When RbCaCO3F (P-6m2) (on the lattice of RbSrCO3F) is calculated with LDA, the lowest ω_opt(Γ) (< 0 if imaginary) is -86.49 cm-1, the orientationally averaged electronic relative permittivity ε_r,∞ is 2.500, the n_∞ (orientational average) is 1.581 and the extraordinary minus ordinary refractive index is -0.125.
When CaMgAgLa (F4̄3m, cubic) is calculated with PET-OMat-S (machine-learned potential), the lowest ω_opt(Γ) (< 0 if imaginary) is 64.90 cm-1.
We ran PBEsol on TiTa₂NbC₄ (P4/mmm, tetragonal) and found that its lowest ω_opt(Γ) (< 0 if imaginary) is 116.1 cm-1, its ρ_ph(300 K) in the ab plane is 17.39 μΩ-cm, its phonon-limited resistivity along the c axis at 300 K is 16.78 μΩ-cm, its electron-phonon coupling strength λ is 0.632 and its electron mean free path λ (300 K) is 5.173 nm.
We ran r2SCAN on Cs₂YbCl₄ (I4/mmm, tetragonal) ((001) plane strained biaxially by -0.75%) and found that its lowest ω_opt(Γ) (< 0 if imaginary) is 39.60 cm-1.